First-principles data

Ta3LaO9 (C2/m), Ta vacancy, crystallographic site 4i, (x, y, z) = (0.42, 0, 0.26) | hybrid DFT (HSE06) (remark: further charges may be stable) | Ec − ε(+2/+3) 2.46 eV | ε(−1/+2) − Ev 1.39 eV | Ec − ε(−1/+2) 2.40 eV | ε(−5/−1) − Ev 1.78 eV | Ec − ε(−5/−1) 2.01 eV
Ti3Pb2O8 (C2/m), Cr substituting for Ti, Wyck. 4h, x/a = 0, y/b = 0.26, z/c = 0.5 | r2SCAN+rVV10 with HSE06 band edges | Ec − ε(+1/+2) 2.77 eV | ε(0/+1) − Ev 0.43 eV | Ec − ε(0/+1) 2.38 eV | ε(−1/0) − Ev 0.80 eV | Ec − ε(−1/0) 2.01 eV
Hf3N4 (C2/m), Li at an interstitial site | r2SCAN with HSE06 band edges | Ec − ε(0/+1) 0.00 eV
PoO2 (Fm-3m), Ta substituting for Po | r2SCAN with HSE06 band edges (remark: further charges may be stable) | Ec − ε(0/+1) 0.00 eV
alpha-Ga4GeO8 (C2/m), O self-interstitial | r2SCAN with HSE06 band edges | Ec − ε(+1/+2) 3.85 eV | ε(0/+1) − Ev 1.49 eV | Ec − ε(0/+1) 2.76 eV | ε(−2/0) − Ev 2.49 eV | Ec − ε(−2/0) 1.75 eV
SrSb2F12 (P-1), Sb-on-Sr antisite defect | DD-RSH-CAM | Ec − ε(+1/+3) 6.23 eV
RuPS (P21/c), S vacancy | hybrid DFT (HSE06) | Ec − ε(+1/+2) 0.97 eV | ε(0/+1) − Ev 0.56 eV | Ec − ε(0/+1) 0.68 eV | ε(−1/0) − Ev 0.86 eV | Ec − ε(−1/0) 0.38 eV
NbGaBa2O6 (Fm-3m), Ti substituting for Nb | r2SCAN with HSE06 band edges | Ec − ε(0/+1) 4.21 eV | ε(−1/0) − Ev 0.88 eV | Ec − ε(−1/0) 3.93 eV
4H-AlN, N self-interstitial | r2SCAN with HSE06 band edges (remark: further charges may be stable) | Ec − ε(+2/+3) 5.14 eV | ε(+1/+2) − Ev 0.66 eV | Ec − ε(+1/+2) 4.64 eV | ε(0/+1) − Ev 2.31 eV | Ec − ε(0/+1) 3.00 eV
triclinic W2La2O9, La-on-W antisite defect, crystallographic site 2i, (x, y, z) = (0.34, 0.35, 0.8) | r2SCAN with HSE06 band edges | Ec − ε(+2/+3) 3.94 eV | ε(+1/+2) − Ev 1.13 eV | Ec − ε(+1/+2) 3.36 eV | ε(0/+1) − Ev 1.69 eV | Ec − ε(0/+1) 2.79 eV
ReBa2LiN4 (P21/m), Tb substituting for Li | r2SCAN with HSE06 band edges (remark: further charges may be stable; 4f levels left out) | Ec − ε(+1/+2) 0.21 eV | Ec − ε(0/+1) 0.05 eV
Al2SnB2O6F2 (I41/amd), B vacancy | r2SCAN with HSE06 band edges | Ec − ε(−1/+1) 4.36 eV | ε(−2/−1) − Ev 2.43 eV | Ec − ε(−2/−1) 2.90 eV | ε(−3/−2) − Ev 3.57 eV | Ec − ε(−3/−2) 1.76 eV
diopside (MgCaSi2O6), Si vacancy | hybrid DFT (HSE06) | Ec − ε(+1/+2) 6.75 eV | ε(0/+1) − Ev 2.05 eV | Ec − ε(0/+1) 4.96 eV | ε(−1/0) − Ev 2.30 eV | Ec − ε(−1/0) 4.71 eV
ZrSi2O6 (C2/c), Co substituting for Zr | r2SCAN with HSE06 band edges (remark: further charges may be stable) | Ec − ε(0/+1) 6.27 eV | ε(−1/0) − Ev 2.12 eV | Ec − ε(−1/0) 4.67 eV | ε(−2/−1) − Ev 3.93 eV | Ec − ε(−2/−1) 2.86 eV
Hg2MgS3 (Imm2), Al substituting for Mg | r2SCAN+rVV10 with HSE06 band edges | Ec − ε(0/+1) 0.01 eV
Sn3In4O12 (P1), Al substituting for Sn, Wyckoff position 1a (0.4, 0.69, 0.86) | r2SCAN with HSE06 band edges | Ec − ε(+2/+3) 2.19 eV | ε(+1/+2) − Ev 0.99 eV | Ec − ε(+1/+2) 1.76 eV | ε(−1/0) − Ev 1.39 eV | Ec − ε(−1/0) 1.36 eV
wurtzite ZnO, Cl substituting for O | r2SCAN with HSE06 band edges (remark: further charges may be stable) | Ec − ε(0/+1) 0.03 eV